DFT results

We ran GFN1-xTB (tight binding) on GaAl2P3 in I-4m2 and found that its unit cell volume is 261.1 Å³ and its number of atoms in the cell is 12.
We ran PET-OMat-S (machine-learned potential) on EuFCl in P4/nmm and found that its unit cell volume (6 atoms) is 119.6 Å³.
When Nb4Au3 in P6/mmm is calculated with MACE-MPA-0 (machine-learned potential), the unit cell volume (7 atoms) is 126.8 Å³.
We ran SCAN on MnSn2 in I4/mcm and found that its unit cell volume (Z = 4) is 249.5 Å³.
We ran HSEsol+SOC on HfZrCSe in R3m and found that its unit cell volume (hexagonal axes) is 187.5 Å³ and its number of atoms in the cell is 12.
When cubic V4GaS8 is calculated with CHGNet 0.3.0 (machine-learned potential), the unit cell volume is 917.5 Å³ and the number of formula units Z is 4.
We ran vdW-DF3-opt2 on MgTe in Fm-3m and found that its unit cell volume is 209.9 Å³, its number of atoms in the cell is 8 and its volume per atom is 26.23 Å³.
We ran HSEsol on LiCd2AlS4 in P-3m1 and found that its unit cell volume (8 atoms) is 156.4 Å³.